Task: estimate the RPBE result for rhombohedral BiPbZnAs in R3m (remark: relaxed again to a volume 10% larger than its try's).
Answer: COOH adsorption energy using the revised PBE functional of Hammer, Hansen and Nørskov -0.38 eV